formula	space group	theory	result
Tl2Cu5O8	Immm	r2SCAN	unit cell volume 423.3 Å³; number of atoms in the cell 30; volume per atom 14.11 Å³
PbSn2Te3	Immm	r2SCAN	unit cell volume 398.4 Å³; number of atoms in the cell 12; volume per atom 33.20 Å³
antimony(III) telluride	R-3c	PET-MAD-S 1.6 (machine-learned potential)	unit cell volume (hexagonal axes) 1096 Å³; number of formula units Z 6; volume per atom 36.55 Å³
Ga3BN2As2	P1	r2SCAN	unit cell volume 117.1 Å³; number of formula units Z 1